DFT results

hexagonal lanthanum hydroxide (P63/m), p-type conduction; HSE06 + SOC; (S²σ/τ)_max at T = 300 K 4.8 ×10¹⁰ W/(m K² s); (S²σ/τ)_max at T = 600 K 13 ×10¹⁰ W/(m K² s); (S²σ/τ)_max at T = 900 K 21 ×10¹⁰ W/(m K² s)
ordered GaSb0.75As0.25 (P-43m), mobile electrons; HSE06 + SOC; peak thermoelectric power factor per relaxation time at 600 K for a thermopower magnitude of 100 μV/K or more 4.4 ×10¹⁰ W/(m K² s); peak thermoelectric power factor per relaxation time at 900 K for a thermopower magnitude of 100 μV/K or more 11 ×10¹⁰ W/(m K² s)
As4Ca3Cu2Zn2 (P-3m1), mobile electrons; HSE06 + SOC; (S²σ/τ)_max at T = 300 K 18 ×10¹⁰ W/(m K² s); (S²σ/τ)_max at T = 600 K 50 ×10¹⁰ W/(m K² s); (S²σ/τ)_max at T = 900 K 86 ×10¹⁰ W/(m K² s)
Sn2Te5 (C2/m), electrons; HSE06 + SOC; peak thermoelectric power factor per relaxation time at 300 K for a thermopower magnitude of 100 μV/K or more 2.3 ×10¹⁰ W/(m K² s); peak thermoelectric power factor per relaxation time at 600 K for a thermopower magnitude of 100 μV/K or more 35 ×10¹⁰ W/(m K² s)
Pd(AsF6)2 (P-1), electrons; HSE06 + SOC (remark: The electrons are so heavy that they may hop rather than move in bands, which the calculation assumes); (S²σ/τ)_max at T = 300 K 12 ×10¹⁰ W/(m K² s); (S²σ/τ)_max at T = 600 K 15 ×10¹⁰ W/(m K² s); (S²σ/τ)_max at T = 900 K 15 ×10¹⁰ W/(m K² s)
MoO2Cl2·H2O (Pmn21), mobile electrons; HSE06 + SOC; (S²σ/τ)_max at T = 300 K 22 ×10¹⁰ W/(m K² s); (S²σ/τ)_max at T = 600 K 34 ×10¹⁰ W/(m K² s); (S²σ/τ)_max at T = 900 K 42 ×10¹⁰ W/(m K² s)
BaPt(SO4)2 (C2/m), electrons; HSE06 + SOC; (S²σ/τ)_max at T = 300 K 21 ×10¹⁰ W/(m K² s); (S²σ/τ)_max at T = 600 K 28 ×10¹⁰ W/(m K² s); (S²σ/τ)_max at T = 900 K 33 ×10¹⁰ W/(m K² s)
ordered Cd0.8Zn0.2O (I4), mobile electrons; HSE06 + SOC; (S²σ/τ)_max at T = 300 K 1.7 ×10¹⁰ W/(m K² s); (S²σ/τ)_max at T = 600 K 4.7 ×10¹⁰ W/(m K² s); (S²σ/τ)_max at T = 900 K 8.6 ×10¹⁰ W/(m K² s)